First-principles data

formula & space group & theory & unscreened plasma frequency [eV] & rms electron group velocity at E$_F$ [×10⁵ m/s] & ρ·λ [×10⁻¹⁶ Ω m²] & smallest principal plasma frequency [eV] & Drude plasma energy (maximum over directions) [eV] & resistivity–mean free path product along the best axis [×10⁻¹⁶ Ω m²] \\
\hline
CoCu & #166 & r2SCAN & 5.88 & 5.61 & 8.36 & 4.67 & 6.40 & 7.20 \\
HfTi$_2$PtN & #123 & r2SCAN & 3.41 & 3.67 & 17.8 & 3.27 & 3.48 & 16.8 \\